At the DFT (r2SCAN) level, SnGe9 [Cm] shows a formation energy of 0.02 eV/atom.